First-principles data

With DFT (r2SCAN), we obtain for orthorhombic Nd2EuVSe6 (P21212, orthorhombic) a conventional cell volume (Z = 4) of 995.6 Å³ and a volume per atom of 24.89 Å³.

With HSEsol, we obtain for monoclinic Mg8Cd8Zn16GeTe31 (Cm, monoclinic) a unit cell volume (Z = 2) of 3882 Å³.

With vdW-DF, we obtain for SrSnSe2 (Cm) a unit-cell volume of 257.8 Å³, a number of atoms in the cell of 8 and a volume per atom of 32.23 Å³.

With optB88-vdW, we obtain for tetragonal Li2CdGeSe4 (I-42m, tetragonal) a unit-cell volume of 362.1 Å³ and a number of atoms in the cell of 16.

Calculations on tetragonal CaB2C2 (P4/mbm, tetragonal) with DFT (r2SCAN) yield a cell volume of 106.6 Å³, a number of atoms in the cell of 10 and a volume per atom of 10.66 Å³.

With PET-OMat-S (machine-learned potential), we obtain for trigonal Fe2Ni (P-3m1, trigonal) a unit-cell volume (3 atoms) of 34.18 Å³.

With r²SCAN+U+rVV10, we obtain for tetragonal Ba2S3 (I41md, tetragonal) a conventional cell volume (20 atoms) of 569.4 Å³ and a volume per atom of 28.47 Å³.

Calculations on tetragonal Mn2Ta2CSi2 (I4/mmm, tetragonal) with DFT (LDA) yield a cell volume (14 atoms) of 172.2 Å³.

With DFT (r2SCAN), we obtain for monoclinic KFeGaH6 (C2, monoclinic) a unit cell volume (Z = 2) of 188.0 Å³.

Calculations on tetragonal Rb2K7(BH4)2 (I-4m2, tetragonal) with DFT-PBEsol yield a volume of the unit cell of 1327 Å³ and a number of atoms in the cell of 38.

With PET-OMat-S+D3(BJ) (machine-learned potential), we obtain for tetragonal AgCuIn2Te4 (I-4, tetragonal) a unit-cell volume (16 atoms) of 505.1 Å³.

With PET-OMat-S+D3(BJ) (machine-learned potential), we obtain for monoclinic MgZnBi4O12 (Pm, monoclinic) a unit cell volume of 245.6 Å³ and a number of formula units Z of 1.

Calculations on CsNaLiP (R3m) with DFT (LDA) yield a volume of the conventional unit cell (hexagonal axes, 12 atoms) of 338.2 Å³.

With DFT-PBEsol, we obtain for monoclinic Cr2HfZr2S8 (C2/m, monoclinic) a volume of the conventional unit cell of 488.6 Å³ and a number of formula units Z of 2.

Calculations on rhombohedral Si7C3Ge4 (R3m, rhombohedral) with vdW-DF-C09 yield a volume of the conventional unit cell (hexagonal axes, 42 atoms) of 689.5 Å³.

With DFT-PBE, we obtain for Li2AgF3 (P-3m1) a unit cell volume of 62.59 Å³, a number of formula units Z of 1 and a volume per atom of 10.43 Å³.

Calculations on Cu4Br3Cl (P-43m) with DFT-PBEsol yield a unit-cell volume of 167.8 Å³ and a number of atoms in the cell of 8.

Calculations on monoclinic TiAgAl5 (Cm, monoclinic) with r²SCAN+rVV10 yield a unit cell volume of 228.0 Å³ and a number of formula units Z of 2.

With SCAN, we obtain for cubic Y6InBiC2 (Fm-3m, cubic) a cell volume of 940.8 Å³, a number of atoms in the cell of 40 and a volume per atom of 23.52 Å³.

Calculations on Al5NP4 (Imm2) with PBE+D3 yield a unit cell volume of 365.2 Å³, a number of atoms in the cell of 20 and a volume per atom of 18.26 Å³.

Calculations on hexagonal TaAs (P-6m2, hexagonal) with DFT (r2SCAN) yield a unit-cell volume of 34.70 Å³ and a number of formula units Z of 1.

Calculations on cubic Ca2HgSb (Fm-3m, cubic) with PET-OMat-S (machine-learned potential) yield a unit cell volume (Z = 4) of 451.6 Å³.

Calculations on YTeO3(NO3) (Cmce) with r²SCAN+rVV10 yield a conventional cell volume (72 atoms) of 1025 Å³.

With r²SCAN+U, we obtain for Mn7Sb(PO4)12 (P1) a unit cell volume (Z = 1) of 783.4 Å³.